First-principles data

Within DFT-r2SCAN, tetragonal MoPd(001) surface (P4/nmm, tetragonal) (slab: large) is found to have a r²SCAN adsorption energy of F of -0.26 eV.

Within DFT-r2SCAN, hexagonal Nb2SiC(0001) surface (P63/mmc, hexagonal) (slab: large) is found to have a r²SCAN adsorption energy of F of -2.215 eV.